DFT results

Compound; Space group; System; Method; Remark; Heat of formation [eV/atom]
monoclinic Cd5Se4Te; C2/m; -; DFT-HSE06; doubtful: it includes the strain energy of another functional's geometry; -0.56
orthorhombic Cu-Au-Zn compound Cu2Au3Zn; Cmmm; -; DFT-r2SCAN; -; -0.12
rhombohedral calcium hafnium sulfide (CaHf4S8); R-3m; -; DFT-r2SCAN; -; -1.90
Ca2InBi2; P63/mmc; -; r2SCAN+rVV10; -; -0.69
orthorhombic Co2GeTe5; Pbam; -; r2SCAN+rVV10; -; -0.15
monoclinic V-Ni-Pt compound VNi3Pt; Cm; -; DFT-r2SCAN; -; -0.25
orthorhombic Cu2HgSnS2Te2; Fmm2; -; DFT-HSE06; -; -0.30
monoclinic calcium zinc silicide (Ca3Zn2Si2); C2/m; -; DFT-r2SCAN; -; -0.43
cubic lanthanum osmium antimonide (LaOs4Sb12); Im-3; -; DFT-PBE; -; -0.18
CuAl0.25Ga0.75S2; I-42d; random solid solution; DFT-r2SCAN; -; -0.78
tetragonal Be2GeON2; I-4m2; -; DFT-r2SCAN; -; -1.45
monoclinic Pd-Pt-Zn compound PdPt6Zn2; C2/m; -; DFT-r2SCAN; -; -0.27
tetragonal Rh-Pt-Zn compound RhPt2Zn; P4/mmm; -; DFT-r2SCAN; -; -0.31
CdSnS2; C2/m; -; DFT-PBEsol; -; -0.50
tetragonal cesium potassium sulfide (CsK3S2); I-42d; -; vdW-DF-C09; doubtful: it includes the strain energy of another functional's geometry; -1.31
C2H3AgClN; P21/m; -; HSE06+D3(BJ); doubtful: it includes the strain energy of another functional's geometry; -0.06